Calculated properties

CaIn₂Ir₄Sn₄, (001) thin film, about 14 Å thick (on the ordered crystal's own axes), with Si for the outermost Sn by r²SCAN → WF 4.84 eV
Ni₂GeSi [Pmc2₁, No. 26], (011)-oriented surface, half a layer of Ge termination above Ge and 2 Ni by r²SCAN → WF 4.67 eV
Mn₂Au₅ [C2/m, No. 12], (311̄)-oriented surface by r²SCAN → WF 4.83 eV
Fe₅Co₄ [I4/mmm, No. 139], (110)-oriented surface by r²SCAN → WF 4.90 eV
Pd₁₃Ni₂ [P1̄, No. 2], (100)-oriented surface, 9.3 Å film by GGA-PBEsol → WF 5.02 eV
BaAuGa₂ [Cmcm, No. 63], (001)-oriented surface, 3.6 Å film by HSE → WF 3.50 eV
TaW₇ [Im3̄m, No. 229], (100)-oriented surface, TaW₃ termination above 4 W by r²SCAN → WF 4.02 eV
LaSi₂P₆ [Cmc2₁, No. 36], (110)-oriented surface, P termination above 2 P by r²SCAN → WF 4.76 eV
YGeS [I4/mmm, No. 139], (100)-oriented surface, 5.6 Å film by GGA-PBEsol → WF 4.11 eV
GdPd2Ag [P4/mmm], (111) surface by r²SCAN → WF 3.95 eV
EuNbO3 [Imma], (110) surface, ending in O over EuO by r²SCAN → WF 2.49 eV